DFT results

Compound, Space group, Method, Density [g/cm³], Energy above competing phases [meV/atom], Cohesive energy [eV/atom], States at Fermi level [per eV per atom]
Ag4MnO3S, P1, r2SCAN+rVV10, 7.13, 59, 3.98, 0.12